First-principles data

Hf2MoTiO8 in C222, orthorhombic | HSE06 (remark: another spin order may be lower) | total magnetic moment 2.00 μB/formula unit
TiV2Ga in Ama2 | r²SCAN | total magnetic moment 0.00 μB/formula unit
ZrTi2Mo2N5 in R-3m | r²SCAN | total magnetic moment 0.00 μB/formula unit
TlAsSe2 in R-3m, rhombohedral | r2SCAN+rVV10 | total magnetic moment 0.00 μB/formula unit
Ag3Pd2Mo2Cl13 in P-1, triclinic | r2SCAN+U+rVV10 | total magnetic moment 0.00 μB/formula unit
MnFeGe2 in P2_1, monoclinic | PBEsol | total magnetic moment 3.02 μB/formula unit
CaGa4As4 in P-3m1, trigonal | r²SCAN | total magnetic moment 0.00 μB/formula unit
Hg3ZnTe4 in I-42m, tetragonal | r2SCAN+rVV10 | total magnetic moment 0.00 μB/formula unit
Fe2Al in P-3m1, trigonal | r²SCAN | total magnetic moment 4.80 μB/formula unit
scheelite gadolinium lithium fluoride | HSEsol (remark: in its own antiferromagnetic order) | total magnetic moment 0.00 μB/formula unit
ilmenite-type LN in R-3, rhombohedral | HSE06 | total magnetic moment 0.00 μB/formula unit
BiScTe3 in R3m | r2SCAN+rVV10 | total magnetic moment 0.00 μB/formula unit
CsThTe4 in Cmcm, orthorhombic | r2SCAN+rVV10 | total magnetic moment 0.21 μB/formula unit
AuAlS2 in P3_221, trigonal | r2SCAN+rVV10 | total magnetic moment 0.00 μB/formula unit
ScAl4Bi4 in Pm, monoclinic | r2SCAN+rVV10 | total magnetic moment 0.00 μB/formula unit
NaEuZn2 in P4/mmm, tetragonal | PBE (remark: not the ground state) | total magnetic moment 7.12 μB/formula unit